| compound | symmetry | case | method | remark | result |
|---|---|---|---|---|---|
| orthorhombic barium zirconium fluoride Ba3ZrF10 | Cmcm, no. 63 | - | DFT-r2SCAN | - | electron Fröhlich coupling constant 21.6; average LO phonon energy 39 meV |
| amorphous ZrO2–HfO2–Y2O3–TiO2 (36.9 mol% ZrO2, 30.2 mol% HfO2, 11.7 mol% Y2O3, 21.2 mol% TiO2) | - | - | r2SCAN with HSE06's shift | a learned potential made the glass | theoretical E_Tauc 4.58 eV; refractive index at 633 nm 2.142 |
| tetragonal ordered Tl2Te0.5Se2.5 | I4/m, no. 87 | - | r2SCAN+rVV10 | - | intensity reflection coefficient at 450 nm 58 %; intensity reflection coefficient at 550 nm 67 %; intensity reflection coefficient at 633 nm 67 %; intensity reflection coefficient at 650 nm 66 % |
| monoclinic TiSi2O6 | C2/c, no. 15 | temperature: 300, mass of: Si, mass: 72.6 | Boltzmann equation in r2SCAN, with Si's mass set to 72.6 | - | coherence fraction κC/(κP + κC) at 300 K from r2SCAN BTE calculations with one element's mass modified 4.14 %; r2SCAN BTE 4ph share of heat-carrying phonon scattering at T = 300 K with mass substitution on one element 10.2 %; phonon mean free path at 50% cumulative lattice thermal conductivity at 300 K (BTE, r2SCAN, one element's mass changed) 40.7 nm; lattice thermal conductivity along the a axis at 300 K from the Boltzmann transport equation in r2SCAN with the atomic mass of one element changed 8.36 W/(m K); phonon thermal conductivity along the b axis at T = 300 K from r²SCAN Boltzmann transport calculations with the mass of one atomic species modified 8.10 W/(m K); c-axis lattice thermal conductivity at 300 K from the Boltzmann transport equation in r2SCAN with the atomic mass of one element altered 13.45 W/(m K) |
| trigonal silicon monotelluride | P-3m1, no. 164 | - | rev-vdW-DF2 | - | mean atomic volume 27.9 A^3/atom |
| monoclinic vanadium dioxide fluoride | Cc, no. 9 | - | DFT-r2SCAN | - | density ρ 3.49 g/cm^3; energy above the lowest-energy combination of other phases 52 meV per atom; E_coh 5.40 eV atom⁻¹ |
| rhombohedral titanium tantalum telluride Ti3TaTe8 | R-3m, no. 166 | - | r2SCAN+rVV10 | - | wavelength of the reflectance dip 620 nm; reflectance R(λ_dip) 26 % |
| trigonal La-Pd-Pt-In compound La2Pd3PtIn2 | P3m1, no. 156 | - | DFT-r2SCAN | - | bare plasma frequency ωpl 4.34 eV; Fermi velocity vF (rms) 5.84 ×10⁵ m/s; product of electrical resistivity ρ and carrier mean free path λ 16.2 ×10⁻¹⁶ Ω m²; lowest free-carrier plasma energy 2.85 eV; largest principal plasma frequency 4.91 eV; product of resistivity and electron mean free path along the most favourable axis 12.8 ×10⁻¹⁶ Ω m² |